Computed values

Q: What does r2SCAN+rVV10 give for BaAu2SiS4 in I222?
A: The volumetric mass density is 5.95 g/cm³, the E_compound − E_competing phases is 28 meV/atom and the cohesive energy is 4.35 eV/atom.

Task: estimate the r2SCAN+rVV10 with independent particles and HSE06's gap result for Cs2As3 in Fmmm.
Answer: ion-clamped dielectric constant within the independent-particle approximation (IPA) 7.11, spread of the absorption onset energy E_onset between polarisations 0.25 eV, photovoltaic efficiency limit for an absorber thickness of 500 nm 20.3 % and linear absorption coefficient at a wavelength of 589 nm 26.45 per μm

Task: estimate the DFT (PBEsol) result for ZnBi₅ in P6̄2m (at 6 gigapascals).
Answer: lattice parameter a 5.791 Å, c lattice constant 5.356 Å, volumetric mass density 11.85 g/cm³, nearest-neighbor distance averaged over all atoms 3.211 Å and mean Zn-site bond distance (CN = 12) 3.285 Å

Task: estimate the r2SCAN+D4 result for C₂H₂N₃Cl in Cmc2₁.
Answer: magnetic moment per atom 0.0 μB per atom

Task: estimate the VASP (PBE, rigid bands) result for a 1% tensile-strained H/Ge₃Si₁/methyl film with a sheet electron concentration of 19×10¹² cm⁻².
Answer: bandgap Stark shift 54 meV, gate voltage Vg 2.44 V and capacitive equivalent thickness 1.85 nm

Task: estimate the r2SCAN meta-GGA result for AcTaO₄ in I4₁/a.
Answer: volumetric mass density 8.54 g/cm³, E_compound − E_competing phases 25 meV/atom and cohesive energy 7.31 eV/atom

Q: What does HSE06 hybrid DFT give for RaBaTh₂O₆ in Pmn2₁?
A: The magnetic moment per atom is 0.0 μB per atom.

Task: estimate the r2SCAN meta-GGA result for KBaFeH7 in P-421m.
Answer: average volume per atom 13 Å3/atom